DFT results

At the r2SCAN meta-GGA level, HgRuP2 (R3m) shows a volume of the conventional unit cell (hexagonal axes) of 248.2 Å³ and a number of formula units Z of 3.
According to PET-OMat-S (machine-learned potential), NbC (P-6m2) has a volume of the conventional unit cell (2 atoms) of 23.51 Å³.
According to DFT (PBE), CeMg5As4 (C2/m) has a volume of the conventional unit cell (20 atoms) of 462.0 Å³.
At the r2SCAN+D3(BJ) level, Nb2Ta2S7Te (Pm) shows a volume of the conventional unit cell of 247.6 Å³ and a number of atoms in the cell of 12.
At the r2SCAN+D3(BJ) level, rock-salt CdS (Fm-3m) shows a volume of the conventional unit cell (Z = 4) of 160.2 Å³.
According to r2SCAN+rVV10, CaHg2Cl6 (Pnnm) has a volume of the conventional unit cell of 469.3 Å³ and a number of atoms in the cell of 18.
At the HSE06+D3(BJ) level, Nb2SSe3 (P3m1) shows a volume of the conventional unit cell of 115.7 Å³ and a number of atoms in the cell of 6.
According to DFT-LDA, BN (P-6m2) has a volume of the conventional unit cell (Z = 2) of 33.62 Å³ and a volume per atom of 8.404 Å³.
At the DFT (PBE) level, BaBeSbH (P3m1) shows a volume of the conventional unit cell of 85.60 Å³ and a number of formula units Z of 1.
At the EAM (force field) level, AuAg (P4/nmm) shows a volume of the conventional unit cell of 67.83 Å³ and a number of formula units Z of 2.
At the PET-OMAD-S (machine-learned potential) level, delafossite LuAgO2 (R-3m) shows a volume of the conventional unit cell (hexagonal axes) of 183.8 Å³ and a number of formula units Z of 3.
At the DFT (PBEsol) level, In3Ga3Sb5As (P3m1) shows a volume of the conventional unit cell of 366.1 Å³, a number of formula units Z of 1 and a volume per atom of 30.51 Å³.
At the r2SCAN meta-GGA level, VMnOs2 (Fm-3m) shows a volume of the conventional unit cell (16 atoms) of 217.1 Å³.
According to DFT (PBEsol), CrCo2 (Cmcm) has a volume of the conventional unit cell (Z = 4) of 122.6 Å³.
At the PET-OMAD-S (machine-learned potential) level, AuCd-type MoIr shows a volume of the conventional unit cell of 58.10 Å³, a number of formula units Z of 2 and a volume per atom of 14.52 Å³.
According to r2SCAN+rVV10, Sr3Hg8Tl3Te2 (R-3m) has a volume of the conventional unit cell (hexagonal axes, 48 atoms) of 1414 Å³.
According to rigid-ion Morse (force field), SrCaTi2O6 (I-42m) has a volume of the conventional unit cell (20 atoms) of 234.0 Å³.
At the r2SCAN meta-GGA level, Na2BiAuO4 (C2/m) shows a volume of the conventional unit cell (Z = 2) of 241.4 Å³.
According to r2SCAN meta-GGA, TaNb6Ga (Pm-3) has a volume of the conventional unit cell (8 atoms) of 142.4 Å³.
At the r2SCAN+rVV10 level, BaAg2SiSe4 (I-42m) shows a volume of the conventional unit cell of 411.2 Å³ and a number of atoms in the cell of 16.
At the r2SCAN+rVV10 level, C22H28Cl6O9 (R3m) shows a volume of the conventional unit cell (hexagonal axes, 195 atoms) of 1973 Å³ and a volume per atom of 10.12 Å³.
At the PBE+D3 level, Ba3Mg2CdB3O9F3 (R3) shows a volume of the conventional unit cell (hexagonal axes, 63 atoms) of 913.8 Å³.
At the SCAN+rVV10 level, IrAsTe (Pmn2_1) shows a volume of the conventional unit cell (6 atoms) of 119.8 Å³.
At the r2SCAN meta-GGA level, Li3BiBrCl5 (P1) shows a volume of the conventional unit cell (Z = 1) of 249.8 Å³ and a volume per atom of 24.98 Å³.
According to r2SCAN meta-GGA, CsBiS2 (R-3m) has a volume of the conventional unit cell (hexagonal axes, Z = 3) of 369.2 Å³.
According to DFT (PBEsol), VPt2Ag (P4/mmm) has a volume of the conventional unit cell of 59.03 Å³ and a number of formula units Z of 1.
According to DFT (PBE), AsAlNSb (P3m1) has a volume of the conventional unit cell of 87.00 Å³ and a number of atoms in the cell of 4.
According to rigid-ion Morse (force field), SnO2 (P4_2/nmc) has a volume of the conventional unit cell of 70.58 Å³ and a number of formula units Z of 2.
At the r2SCAN meta-GGA level, SrPdSb (P6_3/mmc) shows a volume of the conventional unit cell of 164.8 Å³, a number of atoms in the cell of 6 and a volume per atom of 27.47 Å³.
According to DFT-LDA, delafossite PdCoO2 has a volume of the conventional unit cell (hexagonal axes) of 117.6 Å³, a number of atoms in the cell of 12 and a volume per atom of 9.804 Å³.
At the MACE-MPA-0 (machine-learned potential) level, AuAg3 (P6_3/mmc) shows a volume of the conventional unit cell of 143.9 Å³ and a number of formula units Z of 2.
At the DFT (PBE) level, ScVAlAs (Pm) shows a volume of the conventional unit cell of 135.1 Å³ and a number of formula units Z of 2.